First-principles data

When Ba2Sc2Cu2Te3Se3 (Cm) is calculated with r2SCAN, the unit cell volume is 656.9 Å³ and the number of atoms in the cell is 24.

When Ba3Lu4O9 (R32) is calculated with SevenNet-l3i5 (machine-learned potential), the conventional cell volume (hexagonal axes) is 787.5 Å³ and the number of formula units Z is 3.